Simulation summary

r2SCAN predicts that K4O4Th [C2/m] has an electron effective mass along the b axis of 0.75 m0, an electron mass in a direction 8° away from the perpendicular to the b–c plane of 0.83 m0 and an electron effective mass at 8° from the c axis of 0.89 m0.
r2SCAN predicts that La2O7SbSc [Imma] has an incompressibility of 167 GPa.